## tetragonal Zr2Si(101)/hexagonal ZnO(10-10)
r2SCAN+rVV10 results
minimum distance across the interface d_min: 2.04 Å
interface dipole potential: -1.07 eV

## SrNi2Sn (space group R-3m)
r2SCAN results
shear modulus μ: 31.2 GPa
elastic modulus: 81.4 GPa
Poisson's ratio (μ): 0.30
theoretical density: 6.23 g/cm³
bulk modulus B: 63.9 GPa
universal anisotropy index A^U: 2.1

## magnesium boron nitride (space group P63/mmc, No. 194)
AM05 results
total energy with respect to the P4/mmm structure: -32.13 meV per atom

## Pd2RhO6 (space group P42/mnm, No. 136)
r2SCAN results
mean-field critical temperature: 77 K
Weiss temperature: 77 K

## Pd5Cu2Ga (space group Pbam, No. 55)
r2SCAN results
absolute value of eQV_zz/h at the gallium nucleus: 14.8 MHz
highest nuclear quadrupole resonance frequency of gallium: 7.66 MHz

## Hf6InN (space group R-3, No. 148)
r2SCAN results
shear modulus μ: 60.9 GPa
elastic modulus: 158 GPa
Poisson's ratio (μ): 0.30
theoretical density: 12.7 g/cm³
bulk modulus B: 131 GPa
universal anisotropy index A^U: 0.50

## Ba2AgAs (space group Fm-3m, No. 225)
HSE06 results
theoretical smallest valence-to-conduction band separation at the same k-point: 0.83 eV
theoretical band gap with SOC: 0.49 eV

## enargite-type Cu3PSe4(010)/cubic CdF2(111) interface
r2SCAN+rVV10 with HSE06 band edges results
Ev(Cu3PSe4) - Ev(CdF2): 4.37 eV
Ec(Cu3PSe4) - Ec(CdF2): 0.220 eV

## Y2ScPd3 (space group P-3m1)
r2SCAN results
energy width ΔE of the hyperbolic window: 0.00 eV
⟨ε2^inter⟩ (800–2500 nm): 9.9

## KFeUSe3 (space group Cmcm, No. 63)
r2SCAN+rVV10 results
on-site magnetic moment m_Fe: 3.04 Bohr magnetons
on-site magnetic moment m_U: -2.17 Bohr magnetons

## Zr2MoPd (space group P4/mmm, No. 123)
r2SCAN results
remark: metallic, and in good metals electrons carry most of the heat
κe (Wiedemann–Franz, 300 K): 34 W m⁻¹ K⁻¹
B/G ratio: 3.29
longitudinal elastic wave velocity (vl): 4.96 km s⁻¹
transverse sound velocity: 2.30 km s⁻¹
average sound velocity: 2.60 km s⁻¹
Debye temp.: 292 K
lower limit of lattice thermal conductivity: 0.76 W m⁻¹ K⁻¹

## Th3P4-type U3As4
r2SCAN results
magnetic moment per atom: 0.86 μB/atom
expt.: saturation moment per atom = 0.784 μB (Th3P4 type)